Calculated properties

Ca<sub>2</sub>Ge<sub>3</sub>Ir<sub>4</sub>Si (#115), 193Ir nuclear gamma resonance (NGR) spectrum by r2SCAN → mean isomer shift against Ir metal 0.33 mm/s
Ir<sub>3</sub>MnZr<sub>4</sub> (#139), 193Ir nuclear gamma resonance (NGR) spectrum by r2SCAN → mean isomer shift against Ir metal 1.88 mm/s
CoIrO<sub>6</sub>Sr<sub>2</sub> (#2), 193Ir nuclear gamma resonance (NGR) spectrum by r2SCAN → mean isomer shift against Ir metal 0.58 mm/s
Ir<sub>3</sub>Se<sub>2</sub>Te<sub>4</sub> (#12), 193Ir nuclear gamma resonance (NGR) spectrum by r2SCAN → mean isomer shift against Ir metal -0.67 mm/s
La2Ir3AuSn4 (P-4m2), 193Ir Mössbauer spectrum by r2SCAN → mean isomer shift against Ir metal -0.07 mm/s